- VN2F4 (P-1): DFT (LDA) volume of the conventional unit cell 87.97 Å³, number of atoms in the cell 7, volume per atom 12.57 Å³
- InCu8Y3 (R3m): DFT (r2SCAN) volume of the conventional unit cell (hexagonal axes, 36 atoms) 583.2 Å³, volume per atom 16.20 Å³